Simulation summary

LaSbO in I4/mmm, #139 by r²SCAN -> intensity reflection coefficient at 450 nm 41 %, intensity reflection coefficient at 550 nm 43 %, intensity reflection coefficient at 633 nm 64 %, intensity reflection coefficient at 650 nm 65 %
Ba<sub>2</sub>AgAu<sub>2</sub> in P4/mbm, #127 by r²SCAN -> intensity reflection coefficient at 450 nm 39 %, intensity reflection coefficient at 550 nm 55 %, intensity reflection coefficient at 633 nm 56 %, intensity reflection coefficient at 650 nm 56 %
Zr<sub>3</sub>CoZn in C2/m, #12 by r²SCAN -> intensity reflection coefficient at 450 nm 52 %, intensity reflection coefficient at 550 nm 60 %, intensity reflection coefficient at 633 nm 63 %, intensity reflection coefficient at 650 nm 63 %
TaMoN in P4/nmm by r²SCAN -> intensity reflection coefficient at 450 nm 45 %, intensity reflection coefficient at 550 nm 55 %, intensity reflection coefficient at 633 nm 61 %, intensity reflection coefficient at 650 nm 62 %